Computed values

| formula | symmetry | functional | result |
|---|---|---|---|
| Mg2Zn4Se3Te3 | #156 | DFT (PBEsol) | volume of the conventional unit cell 318.3 Å³; number of atoms in the cell 12 |
| Ba6Tc2N6O | #148 | DFT (PBEsol) | cell volume V (hexagonal axes) 949.4 Å³; number of formula units Z 3 |
| SnGe4SeTe4 | #160 | r2SCAN meta-GGA | volume of the unit cell (hexagonal axes) 842.5 Å³; number of formula units Z 3 |
| NiHfTi12O28 | #12 | r2SCAN+U | unit cell volume 880.3 Å³; number of atoms in the cell 84 |
| antifluorite Li2Se | - | DFT-LDA | unit cell volume (12 atoms) 203.0 Å³ |
| GeTiO3 | P4mm | MACE-MPA-0 (machine-learned potential) | volume of the unit cell (5 atoms) 67.29 Å³; volume per atom 13.46 Å³ |
| Cd2Hg2S3Se | #156 | DFT-LDA | unit cell volume 202.4 Å³; number of atoms in the cell 8 |
| Ba12Al14O33 | #1 | r2SCAN meta-GGA | unit cell volume (59 atoms) 1027 Å³ |
| TiRhCu2 | I4/mmm | r2SCAN meta-GGA | conventional cell volume (Z = 2) 103.7 Å³; volume per atom 12.96 Å³ |
| cristobalite SiO2 | #92 | DFT (PBEsol) | cell volume 179.2 Å³; number of formula units Z 4; volume per atom 14.93 Å³ |
| KLiTe | P-6m2 | r2SCAN meta-GGA | cell volume V (3 atoms) 95.85 Å³ |
| Cd2ZnTe3 | #44 | SevenNet-0+D3(BJ) (machine-learned potential) | unit cell volume (12 atoms) 388.2 Å³ |
| Sc4TcPt11 | I4/mmm | r2SCAN meta-GGA | unit-cell volume 505.0 Å³; number of formula units Z 2 |
| Mg2Mn2S3Te | #6 | r2SCAN meta-GGA | volume of the unit cell 173.4 Å³; number of formula units Z 1 |
| Pr2Te4O11 | C2/c | DFT (PBEsol) | cell volume 1036 Å³; number of atoms in the cell 68 |
| K3AuO | Pm-3m | SevenNet-0 (machine-learned potential) | unit cell volume (5 atoms) 151.1 Å³; volume per atom 30.22 Å³ |